We ran r2SCAN meta-GGA on Sr2MgWO6 (I4/m) and found that its Fröhlich binding energy for holes is 331 meV and its Fröhlich polaron binding energy E_p (electron) is 243 meV. We ran r2SCAN meta-GGA on rhombohedral Ag2NiCoLa6 (R-3, no. 148) and found that its magnitude of the Co quadrupole coupling constant is 4.73 MHz, its highest zero-field quadrupole resonance frequency of the Co nuclei is 1.01 MHz, its main component V_zz of the EFG tensor at Ni is 0.36 ×10²¹ V/m², its EFG asymmetry parameter η at the Ni site is 0.00, its magnitude of the Ni quadrupole coupling constant is 1.40 MHz and its highest zero-field quadrupole resonance frequency of the Ni nuclei is 0.699 MHz. When monoclinic Li4Ge9O20 (C2, no. 5) is calculated with r2SCAN meta-GGA, the enthalpy of formation is -1.90 eV per atom. We ran r²SCAN+U+rVV10 on CsMnI3 (P63/mmc) and found that its electron effective mass is 1.40 m0. We ran r²SCAN+rVV10 on hexagonal InYSeS (P-6m2, no. 187) and found that its vibrational free energy at 50 K is 23 meV per atom, its vibrational free energy at 100 K is 16 meV per atom, its vibrational free energy at 200 K is -11 meV per atom, its vibrational free energy at 298 K is -49 meV per atom, its vibrational free energy at 600 K is -209 meV per atom and its vibrational free energy at 1000 K is -482 meV per atom. We ran r²SCAN+rVV10 on LaBr2 (P-3m1) (remark: the magnetic order is undecided) and found that its maximum magnetic moment on an individual atom is 0.34 μB, its J_s is 0.00 T, its absolute DOS spin polarization at E_F is 0.00 % and its energy of the lowest non-ferromagnetic order relative to the ferromagnetic state is -1 meV per magnetic atom. When t-lanthanum niobate is calculated with DFT (PBEsol), the lowest zone-center optical phonon frequency (negative if imaginary) is 78.84 cm⁻¹, the orientationally averaged electronic relative permittivity ε_r,∞ is 4.768, the n_avg (long-wavelength limit, mean over directions) is 2.184 and the optical birefringence (extraordinary minus ordinary) is -0.050. In the lab, LaNbO4 (fergusonite, C2/c) shows a refractive index of 2.187 (single crystal, greatest principal value). We ran r²SCAN+rVV10 on a film of TaN (11-20) (P-6m2) on orthorhombic ScAlN2 (100) [wurtzite (11-20)] and found that its minimum interfacial distance is 2.05 angstrom and its interfacial dipole energy is 0.09 eV. When orthorhombic Na5Br4Cl (Immm, no. 71) is calculated with r²SCAN+rVV10, the DOS effective mass m_d* of the conduction band is 0.34 m0, the effective density of states at the conduction band edge at 300 K is 5e+18 per cm³, the CB1–CB2 separation is 1.91 eV, the hole mass is 2.0 m0, the density of states effective mass of holes is 3.3 m0 and the valence band effective density of states N_v at 300 K is 1.5e+20 per cm³. We ran r²SCAN+rVV10 on the (100) surface of Ca35ZrN12Te18 (P1) and found that its surface energy σ is 0.85 J m⁻². When ε-Ag2V4O11 (C2/m) is calculated with HSE06 hybrid DFT (remark: or more), the HSE06 electron effective mass along the heaviest direction is 50 m0. We ran r²SCAN+rVV10 shifted to the HSE06 gap on triclinic C14H18O3 (P1, no. 1) and found that its threshold energy for direct absorption of 1 per micrometer is 5.39 eV, its computed blueshift of the absorption onset from the bandgap is 0.00 eV, its threshold energy for direct absorption of 10 per micrometer is 5.55 eV, its direct-transition absorption coefficient α(589 nm) is 0.00 per μm and its η_max of an ideal 0.5 μm thick solar cell (direct transitions only) is 0.0 %. When CuPd (110)/baddeleyite-type HfO2 (111) is calculated with r²SCAN+rVV10 (remark: this method failed a lab check: a work of adhesion's change between two substrates), the interface separation energy is 1.29 J m⁻², the interfacial work of adhesion (bounded above by 2γ of the metal) is 1.29 J m⁻² and the contact angle θ is 110 °. We ran r²SCAN+rVV10 on monoclinic P2S7 (P21/c, no. 14) and found that its average on-site harmonic force constant for phosphorus is 374 N/m and its average on-site harmonic force constant for sulfur is 169 N/m. When trigonal ZrBaAs2O8 (P-3m1, no. 164) is calculated with mBJ, the computed electronic band gap is 4.93 eV. When tetragonal GaCo2Fe (P4/mmm, no. 123) is calculated with SevenNet-0 (machine-learned potential), the bulk modulus is 145 GPa. When monoclinic PdMnO4 (P21/c, no. 14) is calculated with r²SCAN+U shifted to the HSE06 gap, the computed blueshift of the absorption onset from the bandgap is 0.16 eV, the threshold energy for direct absorption of 10 per micrometer is 1.80 eV, the direct-transition absorption coefficient α(589 nm) is 22 per μm and the η_max of an ideal 0.5 μm thick solar cell (direct transitions only) is 26.9 %. We ran r²SCAN+rVV10 on hexagonal YHAt2 (P63/mmc, no. 194) and found that its E_above_hull is 0.0 meV per atom, its density ρ is 7.47 g/cm3 and its SOC-corrected formation energy is -1.078 eV per atom. We ran r2SCAN meta-GGA on tetragonal IrRhNiW (I-4m2, no. 119) and found that its ε_1 at 633 nm is 8.8 and its ε″(633 nm) is 33. When rhombohedral In4NaI5 (R-3m, no. 166) is calculated with DFT (PBEsol), the lowest zone-center optical phonon frequency (negative if imaginary) is 25.46 cm⁻¹. When monoclinic TlSbF4 (P21/c, no. 14) is calculated with r2SCAN meta-GGA, the frequency of the highest phonon mode is 556 cm⁻¹, the maximum longitudinal phonon frequency at the Gamma point is 556 cm⁻¹, the average phonon frequency ⟨ω⟩ is 194 cm⁻¹, the Debye characteristic temperature from the first moment of the phonon spectrum is 372 K, the width of the widest forbidden frequency range between phonon bands is 19 cm⁻¹ and the zero-point energy (ZPE) is 36.1 meV per atom. We ran r2SCAN meta-GGA on tetragonal ZnNiTi4 (P4/mmm, no. 123) and found that its main component V_zz of the EFG tensor at Ni is -3.26 ×10²¹ V/m², its EFG asymmetry parameter η at the Ni site is 0.00, its magnitude of the Ni quadrupole coupling constant is 12.8 MHz, its highest zero-field quadrupole resonance frequency of the Ni nuclei is 6.38 MHz, its main component V_zz of the EFG tensor at Zn is -1.67 ×10²¹ V/m² and its EFG asymmetry parameter η at the Zn site is 0.00. When orthorhombic Zn3Ir2Sr (Cmcm, no. 63) is calculated with r2SCAN meta-GGA, the Bader volume averaged over Sr sites is 19.3 Å^3, the Bader volume averaged over Ir sites is 23.6 Å^3 and the Bader volume averaged over Zn sites is 15.0 Å^3. We ran r2SCAN meta-GGA on LaNi4Al2 (I4/mmm) and found that its average DOS within approximately ±0.2 eV of the Fermi level is 0.599 states/eV per atom. We ran HSE06 + SOC on conduction electrons in tetragonal Sn2RuNiNb2 (I-42d, no. 122) and found that its thermopower at 600 K for a doping level of 1e+18 cm⁻³ is -525 uV/K, its thermopower at 600 K for a doping level of 1e+19 cm⁻³ is -391 uV/K, its thermopower at 600 K for a doping level of 1e+20 cm⁻³ is -204 uV/K and its thermopower at 600 K for a doping level of 1e+21 cm⁻³ is -69 uV/K. We ran r²SCAN + SOC on monoclinic PdSrBaO3 (C2/m, no. 12) (remark: The undoped crystal's own electrons and holes change the coefficient by 10 μV/K or more up to 10¹⁹ per cm³ at 600 K and up to 10²⁰ at 900 K, and the second set's often at heavier doping and lower temperature too. Those values, of which some even have their sign reversed, hang on the gap, and on giving electrons and holes the same relaxation time. r2SCAN usually makes a gap too narrow. HSE06 gives these bands a gap of 2.01 eV) and found that its σ/τ in the direction of maximum conductivity at zero doping and T = 300 K is 0.00053 ×10¹⁸ per Ω m s, its σ/τ in the direction of maximum conductivity at zero doping and T = 600 K is 0.32 ×10¹⁸ per Ω m s, its σ/τ in the direction of maximum conductivity at zero doping and T = 900 K is 3.3 ×10¹⁸ per Ω m s, its undoped electrical conductivity over relaxation time along the second principal axis at 300 K is 3.3e-05 ×10¹⁸ per Ω m s, its undoped electrical conductivity over relaxation time along the second principal axis at 600 K is 0.013 ×10¹⁸ per Ω m s and its undoped electrical conductivity over relaxation time along the second principal axis at 900 K is 0.11 ×10¹⁸ per Ω m s. When a Zr self-interstitial in orthorhombic Zr3O3N2 (Cmcm, no. 63) is calculated with r²SCAN with HSE06 band edges (remark: further charges may be stable), the ε(4+/3+) − E_v is 2.54 eV, the E_c − ε(4+/3+) is 1.54 eV, the ε(3+/2+) − E_v is 2.88 eV, the E_c − ε(3+/2+) is 1.20 eV, the ε(2+/+) − E_v is 2.92 eV and the E_c − ε(2+/+) is 1.16 eV. We ran r2SCAN meta-GGA on orthorhombic Pt6TiMg5 (Immm, no. 71) and found that its PDOS(E_F) of titanium 3d orbitals per eV per atom of Ti is 0.94 and its PDOS(E_F) of platinum 5d orbitals per eV per atom of Pt is 0.12. When tetragonal B2CS (110) (I-42d, no. 122) (8.8 Å thick film) is calculated with MVS, the surface ionization potential is 5.34 eV. We ran HSE06+D3 on cubic Laves phase Co2Ta (remark: in its own antiferromagnetic order) and found that its net spin moment is 0.00 Bohr magnetons per atom. When monoclinic AgSbSe3 (C2/m, no. 12) is calculated with r2SCAN meta-GGA, the cell parameter a is 14.83 angstrom, the b is 3.943 angstrom, the lattice parameter c is 10.09 angstrom, the density ρ is 5.635 g/cm3, the average nearest-neighbor distance is 2.622 angstrom and the conventional unit-cell parameter β is 111.4 °. We ran r2SCAN meta-GGA on monoclinic Pt3Co (C2/m, no. 12) and found that its main component V_zz of the EFG tensor at Co is 2.61 ×10²¹ V/m², its magnitude of the Co quadrupole coupling constant is 26.5 MHz and its highest zero-field quadrupole resonance frequency of the Co nuclei is 5.60 MHz.